Simulation summary

Q: What does r2SCAN+U give for rhombohedral PmMo3(BO3)4 [R32, #155]?
A: The electron density of states mass is 15 m_e, the effective density of conduction states at 300 K is 1.5e+21 per cm³, the distance to the next conduction band of its spin is 0.00 eV, the hole mass is 11 m_e, the hole density of states mass is 9.4 m_e and the effective density of valence states at 300 K is 7.2e+20 per cm³.

Task: estimate the r2SCAN meta-GGA result for tetragonal Ag2BeGeTe4 [I-4, #82].
Answer: density 5.84 g/cm³, energy above competing phases -6 meV/atom and cohesive energy 3.00 eV/atom

Q: What does r2SCAN meta-GGA give for rhombohedral AgPdSe2 [R-3m, #166]?
A: The width of hyperbolic range is 0.00 eV and the mean interband ε2 from 800 to 2500 nm is 42.

Q: What does RPA+ on r2SCAN's orbitals give for Ca interstitial migration in zinc-blende ZnS (doubly positive) (remark: this method missed its lab check)?
A: The migration barrier (in all three dimensions) is 0.83 eV.

Q: What does r2SCAN meta-GGA give for neutral V(Fe) in trigonal FeCoSi [P-3m1, #164] (Fe-rich)?
A: The defect formation energy is 1.03 eV.

Task: estimate the HSE06 hybrid DFT result for monoclinic Ba3AgSi2O8 [C2/m, #12].
Answer: calculated least direct gap 1.59 eV

Task: estimate the r2SCAN, against HSE06's band edges result for Na(i) in orthorhombic perovskite LaGaO3.
Answer: defect's donor level, below the conduction-band bottom 0.54 eV and defect's deepest level, from the nearer band edge 0.54 eV

Task: estimate the r2SCAN meta-GGA result for orthorhombic CsIOF4 [Pnma, #62].
Answer: rms displacement at 298 K (Cs, a) 0.193 Å, rms displacement at 298 K (Cs, b) 0.178 Å, rms displacement at 298 K (Cs, c) 0.173 Å, rms displacement at 298 K (I, a) 0.161 Å and rms displacement at 298 K (I, c) 0.164 Å

Task: estimate the r2SCAN meta-GGA result for orthorhombic BaAg2In4 [Cmmm, #65].
Answer: colour CIELAB (L*) 88, colour CIELAB (a*) 0.00, colour CIELAB (b*) 1 and colour CIELAB (C*) 1

Task: estimate the r2SCAN+rVV10 with HSE06 band edges result for Nd(Cd) in cubic MgCd3Se4 [P-43m, #215] (remark: 4f levels left out).
Answer: transition level above valence band (+1/0) 2.01 eV and transition level below conduction band (+1/0) 0.02 eV

Q: What does r2SCAN+U+rVV10 give for triclinic C2H7K2NO13V2 [P-1, #2]?
A: The nearest neighbours (O–H) is 0.97 Å, the nearest neighbours (N–H) is 1.03 Å, the nearest neighbours (C–H) is 1.09 Å, the nearest neighbours (C–O) is 1.25 Å, the nearest neighbours (O–O) is 1.44 Å and the nearest neighbours (V–O) is 1.61 Å.

Task: estimate the r2SCAN + SOC result for keatite SiO2.
Answer: valence spin splitting 0.00 meV and conduction spin splitting 0.00 meV

Task: estimate the r2SCAN meta-GGA result for Sc3RuRh2Si3 [Amm2].
Answer: bulk modulus 164 GPa

Task: estimate the HSE06 + SOC result for valence-band holes in tetragonal Y2VO4(PO4) [I-4m2, #119].
Answer: Seebeck coefficient at 600 K (doping 1e+18 per cm³) 811 μV/K, Seebeck coefficient at 600 K (doping 1e+19 per cm³) 613 μV/K, Seebeck coefficient at 600 K (doping 1e+20 per cm³) 416 μV/K and Seebeck coefficient at 600 K (doping 1e+21 per cm³) 226 μV/K

Q: What does r2SCAN meta-GGA give for monoclinic Ba2YCu5S6 [C2/m, #12]?
A: The hole Frohlich coupling is 1.68, the hole polaron binding is 46 meV, the hole polaron mass is 1.2 m_e and the mean longitudinal polar phonon is 27 meV.

Task: estimate the r2SCAN+rVV10 result for tetragonal BaScMgBi2 [I-4m2, #119].
Answer: volume 32.0 Å³/atom

Task: estimate the r2SCAN + SOC result for orthorhombic SrCuScSeS2 [Cmcm, #63] (remark: The undoped crystal's own electrons and holes change the coefficient by 10 μV/K or more up to 10¹⁸ per cm³ at 900 K, and the second set's often at heavier doping and lower temperature too. Those values hang on the gap, and on giving electrons and holes the same relaxation time. r2SCAN usually makes a gap too narrow. HSE06 gives these bands a gap of 1.68 eV).
Answer: undoped Seebeck coefficient (a, 600 K) -61 μV/K, undoped Seebeck coefficient (a, 900 K) -107 μV/K, undoped Seebeck coefficient (b, 600 K) -602 μV/K, undoped Seebeck coefficient (b, 900 K) -441 μV/K, undoped Seebeck coefficient (c, 600 K) 409 μV/K and undoped Seebeck coefficient (c, 900 K) 355 μV/K

Q: What does r2SCAN with HSE06 band edges give for Ru on Zr's site in ZrO2 [P42/nmc] (remark: further charges may be stable)?
A: The transition level above valence band (-1/-4) is 4.19 eV and the transition level below conduction band (-1/-4) is 1.52 eV.

Task: estimate the GGA-PBEsol result for cubic Cs2SrOsO6 [Fm-3m, #225] (on the lattice of Rb2SrOsO6).
Answer: lowest optical phonon at the zone centre (negative if imaginary) 89.00 cm⁻¹ and birefringence (extraordinary less ordinary index) 0.000

Task: estimate the r2SCAN+U result for RbCuAlF6 [Pnma].
Answer: quadrupole coupling size (Cu) 149 MHz, highest NQR line (Cu) 75.1 MHz, field gradient Vzz (Al) 1.57 ×10²¹ V/m², field gradient's asymmetry (Al) 0.19, quadrupole coupling size (Al) 5.58 MHz and highest NQR line (Al) 1.66 MHz

Task: estimate the r2SCAN meta-GGA result for tetragonal Y2FeIn [P4/mmm, #123].
Answer: interband ε2 (0.5 eV) 31, interband ε2 (0.75 eV) 27, interband ε2 (1 eV) 22, interband ε2 (1.25 eV) 15, interband ε2 (1.5 eV) 12 and interband ε2 (2 eV) 16

Q: What does r2SCAN meta-GGA give for a (311)-oriented cubic TcFeAl2 surface [Fm-3m, #225]?
A: The work function is 4.18 eV.

Task: estimate the r2SCAN meta-GGA result for MgZr2 [C2/m].
Answer: energy of formation 0.01 eV/atom

Task: estimate the r2SCAN-L result for dolomite CaMg(CO3)2 (element: C).
Answer: mean shielding of ¹³C 10.2 ppm and spread of ¹³C's shielding between its sites 0 ppm

Task: estimate the r2SCAN+U result for orthorhombic BiCr2TiO8 [Cmmm, #65].
Answer: nearest neighbours (Cr–O) 1.92 Å, nearest neighbours (Ti–O) 1.95 Å and nearest neighbours (Bi–O) 2.06 Å

Q: What does r2SCAN shifted to the HSE06 gap give for monoclinic CaCuO2 [P2_1/c, #14]?
A: The onset of direct absorption at 1 per μm is 3.48 eV, the calculated onset above band gap is 0.08 eV, the onset of direct absorption at 10 per μm is 3.53 eV, the direct absorption at 589 nm is 0.00 per μm and the efficiency of an ideal solar cell 0.5 μm thick by direct absorption is 1.4 %.

Task: estimate the r2SCAN meta-GGA result for trigonal Na5Al(PO4)2F2 [P-3, #147].
Answer: field gradient Vzz (F) 5.96 ×10²¹ V/m² and field gradient's asymmetry (F) 0.19

Task: estimate the r2SCAN meta-GGA result for tetragonal Nb7Ru [I4/mmm, #139].
Answer: resistivity rise at 300 K 0.37 % per K, resistivity at 77 K 1.7 μΩ cm, resistivity of 8nm wire along best of three axes at 300 K 17 μΩ cm, current weighted mean free path at 300 K 6.5 nm, Drude lifetime at 300 K 9.2 fs and electronic thermal conductivity by Wiedemann Franz at 300 K 59 W/(m K)

Q: What does HSE06 hybrid DFT give for tetragonal HfTiO4 [I4_1md, #109] (+1.2% uniaxial strain along [001])?
A: The calculated smallest direct gap is 4.172 eV, the energy relative to the unstrained cell is 2.081 meV/atom and the uniaxial stress, positive in tension is 4.832 GPa.

Task: estimate the r2SCAN meta-GGA result for tetragonal EuZnSbF [P4/nmm, #129] (at 300 K).
Answer: frequency below which heat is carried (50%) 44 cm-1 and frequency below which heat is carried (90%) 87 cm-1

Task: estimate the r2SCAN+U+rVV10 result for monoclinic KCoIrCl6 [C2, #5].
Answer: calculated least direct gap 2.29 eV and calculated band gap with spin-orbit coupling 2.08 eV

Task: estimate the r2SCAN meta-GGA result for CaGd2O4 [Fd-3m] (at 300 K).
Answer: cubic forces at classical thermal displacements percent of harmonic 16, four phonon percent of heat carrying phonons scattering 4 and tunnelling percent of conductivity 3